Crystal	Symmetry	System	Method	Result
RbTlAu2I4	I222	-	r2SCAN+D3(BJ)	V/N 39 Å³ per atom
Mo₂InCaO₈	No. 82	-	r2SCAN+U	modulus of the indium nuclear quadrupole coupling e²Qq/h 130 MHz; highest NQR transition frequency for In 21.7 MHz
Zr₂UF₁₁	No. 72	-	r2SCAN+U	density of states effective mass for electrons 5.2 mₑ; Nc at 300 K 3e+20 cm⁻³; separation between the lowest conduction band and the next one of the same spin 0.07 eV; density-of-states mass md* for holes 41 mₑ; effective valence band density of states (300 K) 6.5e+21 cm⁻³; ΔE to next VB (same spin) 0.00 eV
Al₃Ir₃Zr₂HfMg₃	No. 44	-	r2SCAN+D3(BJ)-ATM	mixing energy relative to MgZrIrAl and MgHfIrAl in the F4̄3m structure -0.109 meV atom⁻¹
double perovskite MoCoBa₂O₆	-	-	r2SCAN+U	barium phonon band centre 109 1/cm; cobalt phonon band centre 192 1/cm; molybdenum phonon band centre 270 1/cm; oxygen phonon band centre 393 1/cm
In₂Au₉Ca₃	No. 71	-	r2SCAN	L* value 87; colour parameter a* -1; CIE b* 6; CIELAB chroma C* 6
InAg₅Y₆	No. 65	-	r2SCAN	principal component of the electric field gradient at the indium site -2.69 ×10²¹ V/m²; ηQ(In) 0.37; modulus of the indium nuclear quadrupole coupling e²Qq/h 50.2 MHz; highest NQR transition frequency for In 8.28 MHz
Zr2TiNi2Pd2As4	Pm	holes	HSE06 with spin–orbit coupling	absolute Seebeck coefficient S(T = 900 K) at doping level N = 1e+18 cm⁻³ -2 μV/K; absolute Seebeck coefficient S(T = 900 K) at doping level N = 1e+19 cm⁻³ -1 μV/K; absolute Seebeck coefficient S(T = 900 K) at doping level N = 1e+20 cm⁻³ 6 μV/K; absolute Seebeck coefficient S(T = 900 K) at doping level N = 1e+21 cm⁻³ 40 μV/K